When amorphous Ta83Hf17 oxide is calculated with r²SCAN+rVV10 (remark: a learned potential made the glass), the density is 7.886 g/cm3, the Young modulus is 102.904 GPa, the cation coordination number (mean) is 5.810, the bond length averaged over all bonds is 1.991 angstrom and the energy of formation ΔEf is -3.127 eV/atom.

When a (100)-oriented half-Heusler ThPtSn surface (terminated by half a layer of Pt over ThSn, from the bulk band edges) is calculated with r²SCAN, the surface EA is 3.38 eV.

When Ir3Al (I4/mcm) (at 15 GPa) is calculated with LAK, the density of states within about 0.2 eV of the Fermi energy is 0.612 states/eV per atom.

We ran TM on Mo replacing Al (Mo_Al) in FeSi-type PdAl (1 in 16) and found that its density of states within about 0.4 eV of the Fermi energy is 0.313 states/eV per atom.

We ran r²SCAN on tetragonal Hf₂ZrIn (I4/mmm) and found that its D(EF) with spin-orbit interaction is 0.90 per eV per atom.

We ran r²SCAN on trigonal BaAl₂Ti₂O₈ (P3̄) (at 300 K) and found that its 50% thermal conductivity accumulation frequency at 100 nm grain size is 92 cm^-1 and its 90% thermal conductivity accumulation frequency at 100 nm grain size is 303 cm^-1.

When tetragonal Cs₂K₂TeO₅ (P4₂/mnm) (at 300 K) is calculated with r²SCAN, the third-order anharmonic force in classically sampled thermal configurations as a percent of the harmonic force is 18, the Γ_4ph as a percentage of Γ_total for heat-carrying phonons is 12 and the percentage contribution of tunneling to thermal conductivity is 32.

We ran r²SCAN on orthorhombic Sc₃GaO₆ (Cmc2₁) (at 600 K) and found that its κL is 2.7 W m-1 K-1, its lattice contribution to thermal conductivity in the isotopically pure limit is 2.7 W m-1 K-1, its κ_lat (grain size 100 nm) is 2.4 W m-1 K-1, its lattice contribution to the thermal diffusivity is 0.77 mm²/s, its ρc_v is 3.47 MJ/(m³ K) and its anharmonic phonon line width in % of frequency (heat-capacity-weighted average) is 5.2.

We ran HSE on trigonal HfAlCN (P3m1) and found that its theoretical Eg^dir is 3.10 eV.

When triclinic NiMn₃Cr₂(PO₄)₆ (P1) is calculated with HSE, the theoretical bandgap energy is 2.00 eV.

We ran GGA-PBEsol on the (11-20) surface of BaCaIrGa (R3m) (6.5 Å film) and found that its density of states within about 0.2 eV of the Fermi energy is 0.773 states/eV per atom.

We ran r²SCAN on monoclinic SrOsO₅ (Cc) and found that its volume is 14.4 Å³ per atom.